{"compound": "UAuCsTe3", "space_group": "Cmcm, #63", "method": "r2SCAN+rVV10", "unit cell volume [Å³]": 842.9, "number of atoms in the cell": 24, "volume per atom [Å³]": 35.12}
{"compound": "NiCaO3", "space_group": "Cmcm, #63", "method": "r²SCAN", "unit cell volume [Å³]": 198.8, "number of formula units Z": 4}